r2SCAN meta-GGA predicts that Zr8CuAg3 [P4/mmm, no. 123] has an energy above hull of 0.0 meV/atom, a cohesive energy of 4.94 eV/atom, a states at Fermi level of 0.56 per eV per atom, an unenhanced Sommerfeld coefficient of 15.8 mJ/(mol K²) and a density of 7.43 g/cm³.
r2SCAN meta-GGA predicts that Rh5SnB2 [Immm, no. 71] has an energy above hull of 53 meV/atom, a cohesive energy of 5.72 eV/atom, a states at Fermi level of 0.53 per eV per atom, an unenhanced Sommerfeld coefficient of 10.00 mJ/(mol K²), a density of 10.47 g/cm³ and a formation energy with spin-orbit coupling of -0.360 eV/atom.
r2SCAN meta-GGA gives Nb14IrPt [Cmmm] an energy above hull of 43 meV/atom, a cohesive energy of 6.63 eV/atom, a states at Fermi level of 0.83 per eV per atom, an unenhanced Sommerfeld coefficient of 31.2 mJ/(mol K²), a density of 10.02 g/cm³ and a formation energy with spin-orbit coupling of -0.209 eV/atom.
r2SCAN+rVV10 gives Nb2NiSe2S4 [C2/m, no. 12] an energy above hull of 48 meV/atom, a cohesive energy of 4.91 eV/atom, a states at Fermi level of 0.20 per eV per atom, an unenhanced Sommerfeld coefficient of 4.23 mJ/(mol K²) and a density of 4.84 g/cm³.
r2SCAN meta-GGA predicts that VNi4Zn3 [P4/mmm, no. 123] has an energy above hull of 11 meV/atom, a cohesive energy of 3.69 eV/atom, a states at Fermi level of 0.52 per eV per atom, an unenhanced Sommerfeld coefficient of 9.68 mJ/(mol K²) and a density of 8.64 g/cm³.
r2SCAN meta-GGA predicts that CaCoNi [Imma, no. 74] has an energy above hull of 106 meV/atom, a cohesive energy of 3.79 eV/atom, a states at Fermi level of 0.58 per eV per atom, an unenhanced Sommerfeld coefficient of 4.08 mJ/(mol K²) and a density of 5.61 g/cm³.
r2SCAN meta-GGA predicts that Y2Ru2Zn2C [C2/m, no. 12] has an energy above hull of 0.0 meV/atom, a cohesive energy of 4.90 eV/atom, a states at Fermi level of 0.51 per eV per atom, an unenhanced Sommerfeld coefficient of 8.40 mJ/(mol K²) and a density of 7.18 g/cm³.
r2SCAN+rVV10 gives Ca2Bi4Sb [I4/mmm, no. 139] an energy above hull of 129 meV/atom, a cohesive energy of 2.95 eV/atom, a states at Fermi level of 0.48 per eV per atom, an unenhanced Sommerfeld coefficient of 7.91 mJ/(mol K²), a density of 7.75 g/cm³ and a formation energy with spin-orbit coupling of -0.454 eV/atom.
r2SCAN+rVV10 predicts that CaLa2Te2 [P4/mbm] has an energy above hull of 103 meV/atom, a cohesive energy of 4.55 eV/atom, a states at Fermi level of 0.82 per eV per atom, an unenhanced Sommerfeld coefficient of 9.65 mJ/(mol K²), a density of 5.93 g/cm³ and a formation energy with spin-orbit coupling of -1.404 eV/atom.
r2SCAN meta-GGA predicts that Sr3PdGa3Ge2 [P-62m, no. 189] has an energy above hull of 129 meV/atom, a cohesive energy of 3.44 eV/atom, a states at Fermi level of 0.43 per eV per atom, an unenhanced Sommerfeld coefficient of 9.09 mJ/(mol K²) and a density of 5.79 g/cm³.
r2SCAN+rVV10 gives La2AuTe [Cmcm, no. 63] an energy above hull of 61 meV/atom, a cohesive energy of 4.99 eV/atom, a states at Fermi level of 0.76 per eV per atom, an unenhanced Sommerfeld coefficient of 7.20 mJ/(mol K²), a density of 8.15 g/cm³ and a formation energy with spin-orbit coupling of -1.305 eV/atom.
r2SCAN meta-GGA predicts that TiTaW6 [P4/mmm] has an energy above hull of 28 meV/atom, a cohesive energy of 7.63 eV/atom, a states at Fermi level of 0.53 per eV per atom, an unenhanced Sommerfeld coefficient of 9.92 mJ/(mol K²), a density of 17.24 g/cm³ and a formation energy with spin-orbit coupling of -0.063 eV/atom.
r2SCAN meta-GGA predicts that Zr6Cr7 [C2/m, no. 12] has an energy above hull of 126 meV/atom, a cohesive energy of 4.38 eV/atom, a states at Fermi level of 0.89 per eV per atom, an unenhanced Sommerfeld coefficient of 27.2 mJ/(mol K²) and a density of 6.40 g/cm³.
r2SCAN meta-GGA predicts that CaPt3P [P4mm, no. 99] has an energy above hull of 0.0 meV/atom, a cohesive energy of 5.47 eV/atom, a states at Fermi level of 0.50 per eV per atom, an unenhanced Sommerfeld coefficient of 5.90 mJ/(mol K²), a density of 12.48 g/cm³ and a formation energy with spin-orbit coupling of -0.930 eV/atom.
r2SCAN meta-GGA gives BaMgAu4Sn2 [R-3m, no. 166] an energy above hull of 84 meV/atom, a cohesive energy of 3.49 eV/atom, a states at Fermi level of 0.32 per eV per atom, an unenhanced Sommerfeld coefficient of 6.00 mJ/(mol K²), a density of 10.46 g/cm³ and a formation energy with spin-orbit coupling of -0.492 eV/atom.
r2SCAN meta-GGA predicts that Pd3Au3In2 [Pmmm, no. 47] has an energy above hull of 1 meV/atom, a cohesive energy of 3.81 eV/atom, a states at Fermi level of 0.34 per eV per atom, an unenhanced Sommerfeld coefficient of 6.32 mJ/(mol K²), a density of 13.9 g/cm³ and a formation energy with spin-orbit coupling of -0.397 eV/atom.